crystal	space group	theory	result
CuTeSe4	P2/c	r2SCAN+rVV10	Cu 3d PDOS at EF (states/eV/Cu atom) 0.34; Te 5s PDOS at EF (states/eV/Te atom) 0.049; Te 5p PDOS at EF (states/eV/Te atom) 0.45; Se 4p PDOS at EF (states/eV/Se atom) 0.44
Rh₂SiAs	Pmn2₁, no. 31	DFT (r2SCAN)	Rh 4d PDOS at EF (states/eV/Rh atom) 0.16; Si 3p PDOS at EF (states/eV/Si atom) 0.085; As 4s PDOS at EF (states/eV/As atom) 0.023; As 4p PDOS at EF (states/eV/As atom) 0.13
HfZr₂NbO	P4/mmm, no. 123	DFT (r2SCAN)	Hf 5d PDOS at EF (states/eV/Hf atom) 0.41; Zr 4d PDOS at EF (states/eV/Zr atom) 0.49; Nb 4d PDOS at EF (states/eV/Nb atom) 0.88; O 2p PDOS at EF (states/eV/O atom) 0.026
Ca₂IrCu₃	R3̄m, no. 166	DFT (r2SCAN)	Ca 3d PDOS at EF (states/eV/Ca atom) 0.21; Ir 5d PDOS at EF (states/eV/Ir atom) 0.29; Cu 3d PDOS at EF (states/eV/Cu atom) 0.076